DFT results

- TiSn₇O₁₆ [No. 71], (0 1 0) facet, 4 O termination above TiSn₇O₈: r²SCAN E_surf 1.2 J/m2
- SrZnOSe [P63mc], (21-30) surface: r2SCAN+rVV10 E_surf 0.8 J/m2
- orthorhombic nickel monogermanide [No. 62], (1 1 0) facet, 4.3 Å film: BEEF-vdW (remark: doubtful: it includes the strain energy of another functional's geometry) E_surf 1.2 J/m2
- YCoSi₂ [No. 63], (0 6 1) facet, no spin: r²SCAN E_surf 1.7 J/m2
- Zr₂Ge [No. 189], (101̄0) facet, 19.2 Å film: HSE (remark: doubtful: it includes the strain energy of another functional's geometry) E_surf 2.0 J/m2
- ZnPt3O4 [Cmmm], (021) surface: r²SCAN E_surf 1.1 J/m2
- Ag2BeSnSe4 [I-42m], (112) surface: r2SCAN+rVV10 (remark: may be polar) E_surf 0.5 J/m2
- A15 Zr₃Hg, (1 0 0) facet: r²SCAN E_surf 1.8 J/m2
- Bi₂O₂ICl₂ [No. 2], (0 1 2) facet: r2SCAN+rVV10 (remark: may be polar) E_surf 0.4 J/m2
- chalcopyrite silver gallium disulfide, (1 0 1) facet: r²SCAN E_surf 0.5 J/m2
- Mg2ZnO3 [Cmc21], (100) surface, 14.7 Å film: rigid-ion Morse (force field) E_surf 1.3 J/m2
- Sn₅S₆ [No. 12], (1 1 0) facet: r2SCAN+rVV10 E_surf 0.2 J/m2
- TaRu3 [Pm-3m], (211) surface: r²SCAN E_surf 2.9 J/m2
- Tl₂TiF₆ [No. 164], (011̄2) facet: r2SCAN+U+rVV10 E_surf 0.3 J/m2
- CaLaCo₄Ge₄ [No. 123], (1 0 1) facet, 3.7 Å film: r2SCAN+rVV10 (remark: doubtful: it includes the strain energy of another functional's geometry) E_surf 1.7 J/m2
- tetragonal caesium superoxide, (0 0 1) facet, 14.3 Å film: rev-vdW-DF2 (remark: doubtful: it includes the strain energy of another functional's geometry) E_surf 0.2 J/m2
- aluminium nitride (AlN), (213̄0) facet: r2SCAN+rVV10 E_surf 2.7 J/m2
- Sc₆SbSe₄ [No. 12], (1 0 1̄) facet: r²SCAN E_surf 0.5 J/m2
- Sc₃CuZn₃Si₂ [No. 189], (101̄0) facet, 22.1 Å film: r²SCAN E_surf 1.7 J/m2
- Zr3N [P6322], (11-21) surface: r²SCAN E_surf 1.9 J/m2
- Zr₄NiCu [No. 124], (1 0 1) facet, 8.0 Å film: GGA-PBEsol E_surf 1.9 J/m2
- Sn₄GeSbI [No. 119], (1 0 0) facet: r²SCAN (remark: perhaps lowered by a distortion) E_surf 0.4 J/m2
- cesium aluminum bromide (CsAlBr₄) [No. 62], (1 0 0) facet, Br termination above Cs: r2SCAN+rVV10 E_surf 0.2 J/m2
- AgCd2AlS4 [I-42m], (100) surface, 14.3 Å film: HSE03 (remark: doubtful: it includes the strain energy of another functional's geometry) E_surf 0.6 J/m2
- SrYCuTe₃ [No. 63], (1 3 0) facet: r2SCAN+rVV10 E_surf 0.5 J/m2
- D022 HfGa₃, (1 0 1) facet, half a plane of Ga termination above Ga and Hf: r²SCAN E_surf 1.3 J/m2
- AgCuCdSiSe4 [Pc], (110) surface: r²SCAN E_surf 0.2 J/m2
- ordered Mg₀.₇₅Zn₀.₂₅S [No. 31], (2 1 0) facet: r²SCAN E_surf 0.6 J/m2
- Ag₂SbBS₄ [No. 31], (0 1 0) facet, 2 Ag termination above 2 S: r²SCAN E_surf 0.2 J/m2
- Mn₃Pd₇ [No. 12], (2 0 1̄) facet: r²SCAN E_surf 1.8 J/m2
- Be₄BO₄N [No. 36], (1 5 0) facet: r²SCAN E_surf 1.6 J/m2
- GaSe [Pnnm], (010) surface: r²SCAN E_surf 0.3 J/m2